Simulation summary

When ZnInGaSe3S in P1 is calculated with hybrid DFT (HSE06), the high-frequency dielectric constant ε_∞ is 6.12, the index of refraction is 2.47, the birefringence is 0.027, the reflectance in the transparent region below the gap is 0.180 and the electronic polarizability is 26.0 Å³ per formula unit. When Sc3AgZn8 in R3m is calculated with DFT (r2SCAN), the ε_2^inter(0.5 eV) is 105, the ε_2^inter(0.75 eV) is 63, the ε_2^inter(1 eV) is 51, the ε_2^inter(1.25 eV) is 34, the ε_2^inter(1.5 eV) is 27 and the ε_2^inter(2 eV) is 16. When C15 Laves phase CeIr2 is calculated with DFT (r2SCAN) (remark: has imaginary modes; without LO-TO splitting), the highest phonon wavenumber at q = 0 (without LO–TO splitting) is 217 cm-1. When Sr3TiGe2O9 in P-3m1 (at 600 K) is calculated with DFT (r2SCAN), the phonon thermal conductivity in the a direction inside one 100 nm grain is 4.0 W/(m K), the κ_L ∥ b (within one 100 nm grain) is 4.0 W/(m K) and the lattice thermal conductivity along the c axis within a single 100 nm grain is 3.8 W/(m K). When C19H19NS in P21 is calculated with r2SCAN+rVV10, the distance to the convex hull is 197 meV/atom, the E_coh is 4.94 eV per atom and the mass density is 1.27 g/cm3. When La4GaTeS2 in P2/m is calculated with r2SCAN+rVV10, the electric field gradient V_zz at Ga is 7.12 ×10²¹ V/m², the EFG asymmetry parameter η at the Ga site is 0.18, the modulus of the gallium nuclear quadrupole coupling e²Qq/h is 29.5 MHz, the highest nuclear quadrupole resonance frequency of gallium is 14.8 MHz, the electric field gradient V_zz at Te is 4.14 ×10²¹ V/m² and the EFG asymmetry parameter η at the Te site is 0.65. When ordered Mg0.75Zn0.25O in R-3m (-0.8% uniaxial strain along [1-100]) is calculated with DFT (PBEsol), the softest optical mode frequency at q = 0 (negative if unstable) is 123.4 cm-1, the Tr(κ_L)/3 at 300 K is 11.67 W/(m K), the 300 K lattice thermal conductivity (LTC) transverse to the c axis is 14.63 W/(m K), the κ_L along the c axis at 300 K is 5.740 W/(m K) and the orientation-averaged phonon thermal conductivity at 300 K for isotopically pure material is 12.18 W/(m K). We ran DFT (r2SCAN) on rhombohedral YOF in R-3m and found that its shear modulus G is 69.5 GPa, its elastic modulus is 180 GPa, its ν is 0.29, its mass density is 5.23 g/cm3, its bulk modulus of elasticity is 146 GPa and its universal anisotropy factor A_U is 0.60. In experiments on it, the density is 5.23 g/cm³ (rhombohedral, powder, X-ray density, X-ray diffraction). When BiCl in C2/m is calculated with r2SCAN+rVV10, the formation enthalpy is -0.78 eV per atom. Experiment gives BiCl (phase not stated) a formation enthalpy of -31.2 kcal/mol (single crystal, 298 K). We ran DFT (r2SCAN) on AlAsO4 in F-43m (remark: doubtful) and found that its directional harmonic mean hole mass ⟨1/m_h*⟩⁻¹ is 1.793 m_e. When Fr2Rb2Cu3AgTe4 in Cm is calculated with DFT (PBEsol), the mean atomic volume is 32.5 A^3/atom. We ran hybrid DFT (HSE06) on Mg2Al2Te2Se3 in P-3m1 and found that its calculated smallest direct gap is 2.97 eV, its calculated band gap with SOC is 2.41 eV and its calculated lowest direct bandgap including spin-orbit interaction is 2.93 eV. We ran DFT (r2SCAN) on Ta11Nb in Cmmm and found that its density of states at the Fermi level with spin-orbit coupling is 1.28 per eV per atom and its atomization energy per atom with SOC is 7.42 eV per atom. We ran hybrid DFT (HSE06) on the (100) surface of Ru2HfSi in Fm-3m (outermost layer a half layer of Ru, subsurface HfSi, from the bulk band edges) and found that its surface electron affinity is 2.24 eV. When NiCo5Te8 in F-43m is calculated with DFT (r2SCAN), the electric field gradient V_zz at Ni is 0.00 ×10²¹ V/m². We ran DFT (r2SCAN) on a Ti_Sc center in Y5Sc4In4 in P-1 (1 in 8) and found that its length of lattice vector a is 4.759 Å, its unit cell dimension b is 8.766 Å, its c-axis length is 9.097 Å, its doped-site bond distance d_avg, averaged over the 12 nearest neighbours is 3.245 Å and its ΔV/V (per-atom volumes) is -1.698 %.